Simulation summary

crystal & symmetry & case & functional & remark & result & lab value \\
\hline
Hf$_2$FeIr$_9$ & P4/mmm & - & r2SCAN meta-GGA & - & bulk elastic modulus 302 GPa & - \\
cubic TmMg(111)/rhombohedral CdCl$_2$(0001) & - & - & r²SCAN+rVV10 & - & shortest distance across the interface 2.42 Å; dipole potential step across the interface -1.87 eV & - \\
wurtzite GaN & P63mc & interstitial W & r²SCAN with HSE06 band edges & further charges may be stable & number of unpaired electrons in the +5 charge state 1; number of unpaired electrons in the +4 charge state 0.00; number of unpaired electrons in the +3 charge state 1; number of unpaired electrons in the +1 charge state 1; number of unpaired electrons in the 0 charge state 0.00 & - \\
Ni$_7$Au$_2$ & P$\bar{3}$1m & - & r2SCAN meta-GGA & - & slope of ln(magnetic moment) vs. ln(volume) 1.11 & - \\
CsAlThSe4 & P21/m & - & r²SCAN+rVV10 & - & mean Bader charge on cesium atoms 0.82 e; mean Bader charge on aluminum atoms 2.23 e; mean Bader charge on thorium atoms 2.27 e; mean Bader charge on selenium atoms -1.33 e & - \\
substitutional Sc impurity (Al or Ga site) at the Al$_{0.25}$Ga$_{0.75}$N/GaN(0001) interface & - & 2.85×10¹⁴ cm⁻² & HSE06 hybrid DFT & - & energy change on moving the impurity from the main interface site to the Ga site in the bulk of GaN 0.03 eV; energy on the Ga site in the first atomic layer of GaN relative to the main interface site 0.03 eV; ΔE (substituting for Ga in Al$_{0.25}$Ga$_{0.75}$N atomic layer 2, relative to the main interface site) 0.00 eV; energy change on moving the impurity from the main interface site to the Ga site in the bulk of Al$_{0.25}$Ga$_{0.75}$N -0.03 eV & - \\
FeIr$_3$ & Pm$\bar{3}$m & - & r2SCAN meta-GGA & - & plasma energy ħω_p 5.01 eV; √⟨v_F²⟩ 3.72 ×10⁵ m/s; ρ·λ 8.42 ×10⁻¹⁶ Ω m² & - \\
Sc$_6$BBi$_2$ & Fm$\bar{3}$m & - & r2SCAN meta-GGA & - & μ_0M_s 0.25 T; spin polarization of the density of states at the Fermi level 60 % & - \\
BaSr$_4$Au$_2$ & P2$_1$/m & - & r2SCAN meta-GGA & - & electric field gradient V$_{zz}$ at Ba 4.82 ×10²¹ V/m²; η$_Q$(Ba) 0.25; abs(C$_Q$) for Ba 27.5 MHz; maximum barium nuclear quadrupole resonance (NQR) frequency 13.9 MHz & - \\
rock-salt potassium iodide & - & - & HSE06 hybrid DFT & - & calculated band-gap energy 4.9 eV & band gap = 6.2 eV (B1 (NaCl-type)) \\
Ge5Si11 & P1 & B on Ge's site, site 1a at 0 0 0 & HSE06 hybrid DFT & - & ε(0/1-) − E$_v$ 0.03 eV; E$_c$ − ε(0/1-) 1.05 eV & - \\
SrCaPtAl & R3m & - & r2SCAN meta-GGA & - & ρ$_{0λ}$ within the basal plane 15.22 10⁻¹⁶ Ω m²; ρλ figure of merit for c-axis transport 21.51 10⁻¹⁶ Ω m² & - \\
double perovskite calcium orthotellurate & - & Cl-on-O substitution, Wyckoff site 4e at 0.26, 0.73, 0.43, growth conditions giving the lowest defect formation energy & r²SCAN with HSE06 band edges & - & formation energy (E$_F$ = E$_g$/2) 2.25 eV & - \\
Y$_8$GeSb$_5$ & I$\bar{4}$ & - & r²SCAN+rVV10 & - & μ_0M_s 0.14 T; spin polarization of the density of states at the Fermi level 30 % & - \\
Fe$_4$O$_4$(AsO$_4$)$_3$ & P$\bar{4}$3m & - & r²SCAN+U & - & nearest-neighbour bond length d(As–O) 1.69 Å; nearest-neighbour bond length d(Fe–O) 1.87 Å & - \\
La2CoP & Amm2 & - & r2SCAN meta-GGA & - & ε$_2$^inter(3 eV) 11; ε$_2$^inter(5 eV) 8.3 & - \\